Q: What does r2SCAN give for YSc2Mg3 [P4/mmm]?
A: The site-averaged Sc spin moment ms in atom-centred spheres is 0.29 μ_B.

Q: What does r2SCAN give for CaFeLa₃ [No. 221]?
A: The site-averaged Fe spin moment ms in atom-centred spheres is 1.48 μ_B.